Calculated properties

tetragonal La2 Pb1 Te4 (I-42d)
functional: perturbation theory (r²SCAN)
clamped-ion permittivity ε_∞ used for AMSET transport calculations: 12.5

Ru2SeS3 (R-3), temperature: 600, bands: hse06, carriers: electrons, doping: 19
functional: perturbation theory (r²SCAN)
clamped-ion permittivity ε_∞ used for AMSET transport calculations: 15.0

orthorhombic Cu1 Hf1 Se3 Tl1 (Cmcm), temperature: 600, bands: hse06, carriers: electrons, doping: 19
functional: perturbation theory (r²SCAN)
clamped-ion permittivity ε_∞ used for AMSET transport calculations: 10.8

Nb2SiTe4 (P21/c), temperature: 600, bands: hse06, carriers: electrons, doping: 19
functional: perturbation theory (r²SCAN)
clamped-ion permittivity ε_∞ used for AMSET transport calculations: 16.3

PN2H (P212121)
functional: perturbation theory (r²SCAN)
clamped-ion permittivity ε_∞ used for AMSET transport calculations: 3.5

tetragonal Ag2 Al1 Ga1 Te4 (I-4), temperature: 600, bands: hse06, carriers: electrons, doping: 19
functional: perturbation theory (r²SCAN)
clamped-ion permittivity ε_∞ used for AMSET transport calculations: 8.7

AlWO4 (C2/m)
functional: perturbation theory (r²SCAN+U)
clamped-ion permittivity ε_∞ used for AMSET transport calculations: 5.3

rhombohedral F6 Pd1 Zn1 (R-3)
functional: perturbation theory (r²SCAN)
clamped-ion permittivity ε_∞ used for AMSET transport calculations: 3.6

monoclinic ordered Sn0.5Ge0.5S (P21/c), temperature: 600, bands: hse06, carriers: electrons, doping: 19
functional: perturbation theory (r²SCAN)
clamped-ion permittivity ε_∞ used for AMSET transport calculations: 11.7

SrGa2P2 (P2/m), temperature: 900, bands: hse06, carriers: holes, doping: 19
functional: perturbation theory (r²SCAN)
clamped-ion permittivity ε_∞ used for AMSET transport calculations: 10.3

monoclinic Bi1 S6 Sb3 (P21/m)
functional: perturbation theory (r²SCAN)
clamped-ion permittivity ε_∞ used for AMSET transport calculations: 11.6

rhombohedral Ca1 N2 Zr1 (R-3m)
functional: perturbation theory (r²SCAN)
clamped-ion permittivity ε_∞ used for AMSET transport calculations: 8.6